Calculated properties

formula	symmetry	method	result
HfSnSi2O8	I-4m2	SevenNet-0 (machine-learned potential)	unit cell volume (Z = 2) 265.5 Å³; volume per atom 11.06 Å³
InSbI4	C2/m	r2SCAN+rVV10	unit-cell volume (12 atoms) 500.0 Å³; volume per atom 41.67 Å³
WMoTe4	P-6m2	rev-vdW-DF2	cell volume 152.4 Å³; number of formula units Z 1
Nb2TaP3	I4/mmm	PET-OMAD-S (machine-learned potential)	unit cell volume (12 atoms) 192.2 Å³; volume per atom 16.02 Å³
In2AgNaTe4	I-42m	DFT-PBEsol	unit-cell volume (16 atoms) 557.7 Å³
CuNiLuAs	I4_1/amd	DFT-PBE	unit cell volume 511.7 Å³; number of formula units Z 8; volume per atom 15.99 Å³
SnZn2SiO6	R3	rigid-ion Morse (force field)	unit cell volume (hexagonal axes) 303.8 Å³; number of formula units Z 3
TiWSiGe3	C2	DFT-PBEsol	conventional cell volume 177.4 Å³; number of atoms in the cell 12